DFT results

Within r2SCAN+rVV10, Cs2La2AsS2 in R-3m is found to have a total spin moment of 0.00 μB/formula unit.

Within DFT-PBEsol, Ni4Cu14Be16TlBi in P4mm is found to have a total magnetic moment of 0.00 μB per formula unit.

TaReOsAl in F-43m was studied in DFT-r2SCAN, where its total spin moment equals 0.00 μB/formula unit.

Within PBE0, K2MnS2 in Ibam (remark: not the ground state) is found to have a magnetic moment of 5.0 μB per formula unit.

WS2 in R3m was studied in DFT-PBE, where its total spin moment equals 0.00 μB per formula unit.

TmV17B36 in Pmmm was studied in DFT-r2SCAN (remark: 4f moments left out; the magnetic order is undecided), where its magnetic moment equals 1.12 μB per formula unit.

CsLuMo2O8 in P-3m1 was studied in DFT-r2SCAN, where its total magnetic moment per formula unit equals 0.00 μB.

wurtzite LiBr in P63mc was studied in DFT-r2SCAN, where its magnetic moment equals 0.00 μB per formula unit.

Within DFT-r2SCAN, V3CrRe5Al in I4/mmm is found to have a net moment m per formula unit of 0.00 Bohr magnetons.

Pb2Mn2CrO9 in P-1 was studied in r2SCAN+U (remark: the magnetic order is undecided), where its net magnetic moment equals 6.00 μB per formula unit.

Within r2SCAN+U, copper tungstate (CuWO4) in C2/c is found to have a net moment of 0.00 μB/formula unit.

Within DFT-r2SCAN, Li8Tc6O25 in P1 is found to have a magnetic moment of 0.00 μB per formula unit.